First-principles data

## C26H20N2O4Se4 (C2/c)
SCAN+rVV10 results
formation energy: -0.1 eV per atom

## brownmillerite-type Ca2MnFeO5
r2SCAN+U results
formation energy: -2.5 eV per atom

## Pb5SnS5Te (P3m1, No. 156)
BEEF-vdW results
formation energy: -0.5 eV per atom

## Rb4H4Te2O10·10H2O (P-1, No. 2)
r2SCAN+rVV10 results
formation energy: -1.2 eV per atom

## HfV2Al4 (I4/mmm, No. 139)
r²SCAN results
formation energy: -0.4 eV per atom

## Lu2Ru0.25Ti1.75O7 (Fd-3m, No. 227), disordered solid solution
r²SCAN results
remark: The cell didn't keep the structure that is given, since the atoms of one kind of site moved 0.18 Å together, so its values are those of a distorted form
formation energy: -3.4 eV per atom

## Ba2Pd4InSb3 (P-4m2, No. 115)
r²SCAN results
formation energy: -0.8 eV per atom

## YbPt (Pnma, No. 62)
r²SCAN results
formation energy: -1.2 eV per atom

## Rh8Ir2Pt (C2/m)
r²SCAN results
formation energy: 0.0 eV per atom

## CuAg5Ga4 (C2/m)
r²SCAN results
formation energy: 0.1 eV per atom

## ordered Mg0.5Zn0.5O (Pmc21, No. 26)
r²SCAN results
formation energy: -2.3 eV per atom

## Sr2RuPdN (P4/mmm, No. 123)
r²SCAN results
formation energy: -0.5 eV per atom

## RuRh2Ga4 (I4/mmm, No. 139)
r²SCAN results
formation energy: -0.6 eV per atom

## SnGeS3 (P21/c)
OFR2 results
formation energy: -0.4 eV per atom

## Hf4Bi2SbAs (P-3m1, No. 164)
r²SCAN results
formation energy: -0.5 eV per atom

## C12H22CdCl2N4S2 (P-1, No. 2)
r2SCAN+rVV10 results
formation energy: -0.2 eV per atom

## wurtzite-stannite Cu2HgSiSe4
PET-OMAD-S (machine-learned potential) results
formation energy: -0.3 eV per atom

## CaGa6 (P4/mmm, No. 123)
optPBE-vdW results
formation energy: -0.3 eV per atom

## Zn3SeS2 (P31, No. 144)
r2SCAN+rVV10 results
formation energy: -0.9 eV per atom

## CsFeS2 (Immm, No. 71)
r2SCAN+rVV10 results
formation energy: -1.1 eV per atom

## CsLaSe2 (R-3m)
PET-OMAD-S (machine-learned potential) results
formation energy: -1.7 eV per atom

## Pb2Zn2S3Te (Pm)
DFT-LDA results
remark: doubtful: it includes the strain energy of another functional's geometry
formation energy: -0.5 eV per atom

## Sr2MgAg3As4 (P-4m2, No. 115)
r²SCAN results
formation energy: -0.6 eV per atom

## Ir2MnAl (P4/mmm)
BLYP results
formation energy: -0.6 eV per atom